First-principles data

With DFT (r2SCAN), we obtain for CuSiP2 (I-42d) a permittivity at 633 nm (ε1) of -0.40 and a permittivity at 633 nm (ε2) of 2.9.
Calculations on K₂CoWO₂(PO₄)₂ (#92) with r2SCAN+U shifted to the HSE06 gap yield an onset of direct absorption at 1 per μm of 3.67 eV, a calculated onset above band gap of 0.03 eV, an onset of direct absorption at 10 per μm of 4.56 eV, a direct absorption at 589 nm of 0.00 per μm and an efficiency of an ideal solar cell 0.5 μm thick by direct absorption of 0.6 %.
Calculations on BaAgAsS₄ (#82) with hybrid DFT (HSE06) yield a volume of 31 Å³ per atom.
With DFT (r2SCAN), we obtain for V₈Mn₂Co (#12) a quadrupole coupling size (Co) of 14.1 MHz and a highest NQR line (Co) of 2.99 MHz.
With DFT (r2SCAN), we obtain for Y₉Mg₄Ir (#194) a mean Bader charge (Mg) of -0.85 e and a mean Bader charge (Ir) of -3.29 e.
With r2SCAN+U, we obtain for Ba₃Nb₂MoO₉ (#164) a vibrational free energy (50 K) of 56 meV/atom, a vibrational free energy (100 K) of 54 meV/atom, a vibrational free energy (200 K) of 43 meV/atom, a vibrational free energy (298 K) of 23 meV/atom, a vibrational free energy (600 K) of -74 meV/atom and a vibrational free energy (1000 K) of -261 meV/atom.
With DFT (r2SCAN), we obtain for ordered Cs₀.₅Rb₀.₅Zn₄SbTe₃O₁₆ (#2) a calculated band gap of 1.4 eV.
Calculations on Al on Si's site next to a vacancy of C in 4H-SiC (P63mc) with hybrid DFT (HSE06) yield a transition level above valence band (+1/0) of 1.99 eV, a transition level below conduction band (+1/0) of 1.16 eV, a transition level above valence band (0/-1) of 2.42 eV, a transition level below conduction band (0/-1) of 0.72 eV, a transition level above valence band (-1/-2) of 3.06 eV and a transition level below conduction band (-1/-2) of 0.08 eV.
Calculations on Ni₅Zn₂Sb (#139) with DFT (r2SCAN) yield an electrons per atom (filled shells, Sb 5p) of 3.6 and a band centre from the Fermi level (filled shells, Sb 5p) of -5.26 eV.
With DFT (r2SCAN), we obtain for Y₅Cu₂Sn (#140) a mean Bader basin volume (Y) of 19.7 Å³, a mean Bader basin volume (Cu) of 29.3 Å³ and a mean Bader basin volume (Sn) of 44.3 Å³.
With r2SCAN with spin–orbit coupling, we obtain for electron carriers in ordered Mg₀.₈Zn₀.₂Se (#160) a highest power factor over relaxation time (300 K) of 2.0 ×10¹⁰ W/(m K² s), a highest power factor over relaxation time (600 K) of 5.3 ×10¹⁰ W/(m K² s) and a highest power factor over relaxation time (900 K) of 8.4 ×10¹⁰ W/(m K² s).
Calculations on electron carriers in Cs₅Nb₂S₄Cl₉ (#71) with HSE06 with spin–orbit coupling (remark: The electrons are so heavy that they may hop rather than move in bands, which the calculation assumes) yield a Seebeck coefficient at 300 K (doping 1e+18 per cm³) of -697 μV/K, a Seebeck coefficient at 300 K (doping 1e+19 per cm³) of -499 μV/K, a Seebeck coefficient at 300 K (doping 1e+20 per cm³) of -299 μV/K and a Seebeck coefficient at 300 K (doping 1e+21 per cm³) of -88 μV/K.
With r2SCAN+rVV10, we obtain for Ba4CaSe5 (R-3m) (at 600 K) a lattice thermal conductivity (a) of 1.9 W/(m K), a lattice thermal conductivity (b) of 1.9 W/(m K) and a lattice thermal conductivity (c) of 1.7 W/(m K).
Calculations on Y₂MgRh₅Ge₂ (#127) with DFT (r2SCAN) yield a width of hyperbolic range of 0.00 eV and a mean interband ε2 from 800 to 2500 nm of 37.
With DFT (r2SCAN), we obtain for spinel Lu₂CdS₄ (600 K) a lattice thermal conductivity of 3.3 W/(m K), an isotopically pure lattice thermal conductivity of 3.4 W/(m K), a lattice thermal conductivity in 100 nm grains of 1.8 W/(m K), a lattice thermal diffusivity of 2.0 mm²/s, an isochoric heat capacity of 1.68 MJ/(m³ K) and a heat capacity weighted anharmonic linewidth percent of frequency of 3.5.
Calculations on Pd4Au3Sb (I4/mmm) with DFT (r2SCAN) yield a plasma frequency of 5.36 eV, a rms Fermi velocity of 7.28 ×10⁵ m/s, a resistivity times mean free path of 12.9 ×10⁻¹⁶ Ω m², a lowest plasma frequency of 4.67 eV, a highest plasma frequency of 5.67 eV and a resistivity times mean free path along best axis of 11.4 ×10⁻¹⁶ Ω m².
Calculations on ordered Ba₀.₅Sr₁.₅Zn (#99) with PET-OMat-S (machine-learned potential) yield a volume of 39 Å³ per atom.
With DFT (r2SCAN), we obtain for CaRhGa₅ (#123) a states at the Fermi level per eV per atom of its element (Ca 3d) of 0.29, a states at the Fermi level per eV per atom of its element (Rh 4d) of 0.31, a states at the Fermi level per eV per atom of its element (Ga 4s) of 0.038 and a states at the Fermi level per eV per atom of its element (Ga 4p) of 0.24.
With r2SCAN+rVV10, we obtain for AgTe₂ (#58) an elastic constant (C44) of 11.0 GPa, an elastic constant (C55) of 13.7 GPa and an elastic constant (C66) of 24.3 GPa.
Calculations on a (331)-oriented surface of antifluorite rubidium oxide with DFT (r2SCAN) yield a surface energy of 0.2 J/m².
Calculations on HfTeSe₂S₂ (#2) with PET-MAD-S 1.6+D3(BJ) (machine-learned potential) yield a formation energy of -0.9 eV per atom.
Calculations on Cu2HgGeTeSe3 (Cm) with hybrid DFT (HSE06) yield a volume of 25 Å³ per atom.
Calculations on ZnMnTi(PO₄)₃ (#9) with r2SCAN+U yield a quadrupole coupling size (Mn) of 61.3 MHz, a highest NQR line (Mn) of 18.0 MHz, a field gradient Vzz (Ti) of -1.20 ×10²¹ V/m², a field gradient's asymmetry (Ti) of 0.53, a quadrupole coupling size (Ti) of 7.14 MHz and a highest NQR line (Ti) of 1.49 MHz.
Calculations on Cu(001) on Sr-ended SrHfO3(010) (orthorhombic perovskite structure) with r2SCAN+rVV10 (remark: this method failed a lab check: a work of adhesion's change between two substrates) yield a work of separation of 0.95 J/m², a work of adhesion (at most twice the metal's surface energy) of 0.95 J/m² and a contact angle of 122 degrees.